crystal	space group	theory	enthalpy of formation [eV atom⁻¹]
ScGaF$_{6}$ (scandium gallium fluoride)	R-3, #148	PBEsol	-3.31
intermetallic PtCo$_{2}$PdNi$_{4}$	P-4m2, #115	r2SCAN	-0.03